{"formula": "Th3P4-type Nd3S4", "xc": "r2SCAN", "minimum neodymium–sulfur bond distance d_min [angstrom]": 2.89}
{"formula": "HgO2 (mercury peroxide)", "sg": "#12", "xc": "r2SCAN+rVV10 shifted to the HSE06 gap", "calculated absorption onset energy minus bandgap [eV]": 0.92, "photon energy hν at the 10 per micron onset of direct absorption [eV]": 3.20, "direct contribution to the absorption coefficient at 589 nm [per μm]": 0.00, "limiting efficiency of a 0.5-micrometre-thick solar cell based on the direct absorption spectrum [%]": 4.4}
{"formula": "C14 ScMn2", "sg": "#194", "case": "r2SCAN-optimized structure", "xc": "RPA", "remark": "from α-Mn", "ΔE_f [eV atom⁻¹]": -0.11}
{"formula": "Nb-Pd compound Nb2Pd3", "sg": "#71", "xc": "r2SCAN+SOC", "volume per atom [Å³/atom]": 15.9}
{"formula": "ZrS2 (zirconium disulfide)", "sg": "#166", "case": "Er_Zr center, defect formation energy minimized over growth conditions", "xc": "r2SCAN+rVV10 with HSE06 band edges", "formation energy E_f of the defect with charge +1 for a Fermi level at the top of the valence band [eV]": 2.31, "formation energy E_f of the defect with charge 0 for a Fermi level at the top of the valence band [eV]": 1.77, "formation energy E_f of the defect with charge -1 for a Fermi level at the top of the valence band [eV]": 1.79}
{"formula": "Ba3As2P", "sg": "P-62m", "xc": "Boltzmann equation in r2SCAN", "fractional contribution of intermode tunnelling to κ_ph at T = 300 K from the phonon Boltzmann equation in r2SCAN [%]": 4.89, "r2SCAN Boltzmann-transport lattice thermal conductivity anisotropy (highest/lowest direction) at 300 K": 1.01, "smallest principal value of the lattice thermal conductivity tensor at 300 K from the Boltzmann transport equation with r²SCAN [W m⁻¹ K⁻¹]": 2.41, "r2SCAN average phonon linewidth-to-frequency ratio at 300 K [%]": 2.0, "avg. lattice thermal conductivity (LTC) at 300 K with the r2SCAN meta-GGA [W m⁻¹ K⁻¹]": 2.41}
{"formula": "Pb4STe3", "sg": "#12", "case": "uniaxial strain ε = +0.75% along [010]", "xc": "r2SCAN", "cell parameter a [angstrom]": 14.94, "lattice parameter b [angstrom]": 4.556, "cell parameter along the c axis [angstrom]": 7.803, "ρ [g/cm3]": 7.892, "mean NN distance [angstrom]": 3.125, "minimum distance from Pb to its nearest neighbors [angstrom]": 3.047}
{"formula": "Y2MgMnO6 (yttrium magnesium manganese oxide)", "sg": "#14", "case": "at a temperature of 600 K", "xc": "r2SCAN+U", "intragrain lattice thermal conductivity along a for a grain size of 100 nm [W m⁻¹ K⁻¹]": 2.9, "κ_L along b in a single 100 nm grain [W m⁻¹ K⁻¹]": 2.8, "c-axis κ_ph within one 100 nm crystallite [W m⁻¹ K⁻¹]": 2.9}